DFT results

According to DFT-r2SCAN, hollandite-type IrO₂ has a density ρ of 9.31 g/cm^3, a formation energy with respect to competing phases of 151 meV/atom, a cohesive energy (E_coh) of 5.07 eV per atom and a D(EF) of 0.28 per eV per atom. In the lab, IrO2 (P42/mnm) shows a density of 11.7 g/cm³. In the lab, IrO2 (tetragonal, P42/mnm) shows a cohesive energy of 4.6736 eV per atom (0 K). According to Boltzmann transport at a constant relaxation time (r²SCAN's bands fitted to HSE06's, with spin-orbit coupling), KYTe2 (R-3m) (temperature: 600, bands: hse06, doping: 20) has a constant-relaxation-time thermoelectric power for 10²⁰ electrons/cm³ at 600 K of -232 μV/K, an electron conductivity effective mass m*c (n = 10²⁰ cm⁻³, T = 600 K) of 0.52 m_e, an n-type Nv*K* at 600 K and a carrier density of 10²⁰ cm⁻³ of 4.3, a peak thermoelectric power factor (PF) for electrons at 600 K with a constant relaxation time of 10 fs of 36.2 μW/(cm K²), an n-type PF_max (best axis, 600 K, τ = 10 fs) of 46.7 μW/(cm K²) and a thermoelectric power factor (PF) anisotropy ratio, best/worst axis, with electron doping optimized for the best axis (T = 600 K) of 3.2. At the r²SCAN+rVV10 level, tetragonal Na₂CdSiSe₄ (I-42m) shows a density ρ of 4.46 g/cm^3, a formation energy with respect to competing phases of 13 meV/atom and a cohesive energy (E_coh) of 3.33 eV per atom. According to DFT-r2SCAN, orthorhombic CsP₂ON₃ (Ima2) has a net magnetic moment μ of 0.00 μB/atom. At the HSE06+D3 level, rhombohedral MgAl₂Se₄ (R-3m) shows a calculated minimum direct band gap of 2.26 eV, a density ρ of 4.08 g/cm^3 and a formation energy with respect to competing phases of 43 meV/atom. According to DFT-PBEsol, orthorhombic Ag₃Cu₃Sn₂ (Pmm2) (at p = 10 GPa) has a cell volume per atom of 15.0 Å³/atom. According to r²SCAN+U, triclinic Li₃Fe₆O₁₀ (P1) has a net magnetic moment μ of 1.11 μB/atom. At the rev-vdW-DF2 level, a sheet of monoclinic HfPtS₄ (C2/m) (N = 2 layers) shows a cleavage energy Ecl of 0.28 J/m^2. According to DFT-HSE06, orthorhombic Li₂SrGe (Pmmn) has an enthalpy of formation of -0.46 eV per atom. At the DFT-HSE06 level, hexagonal MoSe₂ (P-6m2) shows a calculated minimum direct band gap of 1.78 eV. As measured, MoSe2 (P63/mmc) has a smallest direct gap of 1.55 eV (single crystal, 300 K, A exciton transition energy, exciton binding not added, piezoreflectance). At the r²SCAN+rVV10, averaged at 300 K level, Hg2InSe3I (C2/m) shows a ⟨mh*⟩ of 1.09 m_e. According to rev-vdW-DF2, trigonal CuZr₆N₃ (P-31m) has a density ρ of 6.74 g/cm^3, a formation energy with respect to competing phases of 204 meV/atom and a D(EF) of 0.55 per eV per atom. According to DFT-r2SCAN, tetragonal Co₂Ge₃Se₄S₄ (I-4) has a density ρ of 4.27 g/cm^3, a formation energy with respect to competing phases of 71 meV/atom and a cohesive energy (E_coh) of 3.65 eV per atom. At the r²SCAN+rVV10 level, orthorhombic PtSnTe (Pca2₁) shows a net magnetic moment μ of 0.00 μB/atom. According to DFT-PBEsol, hexagonal Li₃As (P6₃/mmc) (under uniaxial strain of +3% in the [0001] direction, other dimensions fixed) has a calculated energy gap of 0.55 eV. According to PET-OMat-S (machine-learned potential), cubic Na₄ClF₃ (Pm-3m) (remark: doubtful: the cell and its end members may not have kept one structure) has a ΔH_mix relative to NaCl (Fm-3m) and NaF (Fm-3m) of 112.4 meV/atom.